First-principles data

Within r2SCAN, SrMnGe3O9 (P-6c2, #188) is found to have a magnetic moment of 0.00 μB/formula unit.
Within SCAN, Ti2Co4GaAl (P4/mmm, #123) (remark: other calculations of this phase find no net moment) is found to have a total magnetic moment per formula unit of 2.05 μB.
Cu2CdGeO4 (C222, #21) was studied in HSE06, where its total magnetic moment per formula unit equals 0.00 μ_B.
Within revPBE, Cr5Ge3 (I4/mcm) (remark: in its own antiferromagnetic order) is found to have a total magnetic moment per formula unit of 0.00 μ_B.
Na21Ba5B24 (P4/mmm) was studied in r2SCAN, where its net moment equals 0.00 μB/formula unit.
Ir2Ga (P4/mmm, #123) was studied in r2SCAN, where its magnetic moment equals 0.00 μB/formula unit.
Cs3FeO3 (P21/c, #14) was studied in PBE+U, where its net magnetic moment equals 0.00 μB per formula unit.
Within r2SCAN, Zn2Pt3O8 (P4332, #212) is found to have a net magnetic moment of 0.00 μB/formula unit.
Within HSE06, Sr5EuMg2Ag4 (I4/mmm, #139) (remark: another spin order may be lower) is found to have a net moment of 7.74 μB/formula unit.
Within LDA, MnCr2O8 (P-3, #147) is found to have a magnetic moment of 3.00 μB/formula unit.
Within PBEsol, CaCdMn8As4 (P2/m, #10) (remark: doubtful: the cells may be in different spin or electronic states, so their differences needn't come from the stated change; another spin order may be lower) is found to have a total spin moment of 7.65 μB per formula unit.
Within PBEsol, TiVO4 (I41md, #109) is found to have a magnetic moment of 1.00 μB/formula unit.
Within r2SCAN, Pb2FeRuO6 (C2/m, #12) is found to have a net moment per formula unit of 0.00 μB.
Within r2SCAN+rVV10, ScHfC2N5 (Cmcm, #63) is found to have a total magnetic moment of 0.00 μB/formula unit.
Mn2CoMg (F-43m) was studied in r2SCAN+rVV10 (remark: not the ground state), where its net magnetic moment equals 8.63 μB/formula unit.
Within r2SCAN+U, Mn3Cr2F12 (R-3, #148) is found to have a magnetic moment of 0.00 μB/formula unit.
Within optB86b-vdW, Lu2ZrO2I4 (P3m1, #156) is found to have a magnetic moment of 0.00 μB per formula unit.
Within r2SCAN+rVV10, Rh2SnSb (Pmc21, #26) is found to have a magnetic moment per formula unit of 0.00 μB.
Y2ScZn3 (P-3m1) was studied in r2SCAN, where its total spin moment equals 0.00 μB per formula unit.
Within r2SCAN+D4, hexagonal Fe2P is found to have a total spin moment of 3.1 μB per formula unit.
GeSbAsTe (R3m) was studied in r2SCAN+rVV10, where its total spin moment equals 0.00 μB per formula unit.
cubic Laves phase HfZn2 was studied in r2SCAN+rVV10, where its magnetic moment equals 1.03 μB/formula unit.
Co2NiPt (I4/mmm, #139) was studied in revPBE (remark: another spin order may be lower), where its magnetic moment per formula unit equals 4.71 μB.
Within PBEsol+SOC, Sc6Co3RuNi2 (I4mm, #107) (remark: another spin order may be lower) is found to have a net moment of 0.8 μB/formula unit.
Ba2SrAl2N4 (C2/c, #15) was studied in r2SCAN, where its magnetic moment equals 0.00 μB/formula unit.
Within PBEsol, ZnTa3S6 (P21/m, #11) is found to have a net moment of 0.00 μB/formula unit.
Within r2SCAN, Li2ZnSiS4 (Pc, #7) is found to have a magnetic moment of 0.00 μB per formula unit.
BaPdNpS3 (P21/m, #11) was studied in r2SCAN, where its magnetic moment equals 0.00 μB/formula unit.
TaMoS3Te (P3m1, #156) was studied in LDA, where its net moment equals 0.00 μB/formula unit.
VTi2Se4Te2 (C2/m, #12) was studied in rVV10 (remark: another spin order may be lower), where its magnetic moment equals 1.38 μB/formula unit.
Within r2SCAN, Ca2MoO4 (Pbca, #61) is found to have a net moment of 0.00 μB/formula unit.
BaSrCrTaO6 (F-43m, #216) was studied in Hartree-Fock (remark: not the ground state), where its net moment per formula unit equals 3.0 μB.